tetragonal LaTiPt2Al (space group I-4m2); r2SCAN; C_abs/V of a small sphere in water (400–700 nm): 18 μm²/μm³; C_abs/V of a small sphere in water (700–1350 nm): 6.0 μm²/μm³
triclinic SrV4O10 (space group P-1); r²SCAN+U; Curie temperature: 10 K; magnetic transition temperature (MFA): 23 K; paramagnetic Curie–Weiss temperature: 22 K; spin-wave bandwidth: 22 meV
monoclinic CsCu3S2 (space group C2/m); LDA; formation enthalpy: -0.62 eV per atom
tetragonal Rb2LaReN4 (space group I-4); MS-B86bl; atomic volume: 22.7 A^3/atom